With r²SCAN+rVV10, we obtain for K2MgPa2Se6 (space group C2/m, monoclinic) a hull distance of 30 meV atom⁻¹, a cohesive energy per atom of 4.64 eV/atom, a density ρ of 5.05 g/cc and a spin-orbit-corrected formation energy per atom of -1.589 eV/atom.